DFT results

According to HSE06+SOC, Si0.4375Ge0.5625/Si on Si(110) has a conduction band offset E_c(Si) − E_c(Si0.4375Ge0.5625) of -0.123 eV, a valence band offset E_v(Si0.4375Ge0.5625) − E_v(Si) of 0.606 eV, a calculated energy gap of Si0.4375Ge0.5625 of 0.640 eV and a calculated energy gap of Si of 1.123 eV.
At the HSE06+SOC level, In0.875Al0.125P0.9375Sb0.0625/In0.25Al0.75P0.5Sb0.5 on InP(110) shows a conduction band offset E_c(In0.25Al0.75P0.5Sb0.5) − E_c(In0.875Al0.125P0.9375Sb0.0625) of 0.403 eV and a calculated energy gap of In0.875Al0.125P0.9375Sb0.0625 of 1.29 eV.
At the a dielectric-dependent hybrid+SOC level, the K0.5Na0.5Ta0.25Nb0.75O3/SrSnO3 heterojunction, coherently strained to (001)-oriented SrSnO3 (remark: this method failed a lab check: barrier for electrons) shows a conduction band offset E_c(SrSnO3) − E_c(K0.5Na0.5Ta0.25Nb0.75O3) of 0.540 eV.
At the HSE06+SOC level, the InAlP (In content 25%)/AlGaP (Al content 68.75%) heterojunction, coherently strained to (001)-oriented GaAs shows a conduction band offset E_c(Al0.6875Ga0.3125P) − E_c(In0.25Al0.75P) of -0.073 eV, a valence band offset E_v(In0.25Al0.75P) − E_v(Al0.6875Ga0.3125P) of -0.138 eV, a calculated energy gap of In0.25Al0.75P of 2.049 eV and a calculated energy gap of Al0.6875Ga0.3125P of 1.838 eV.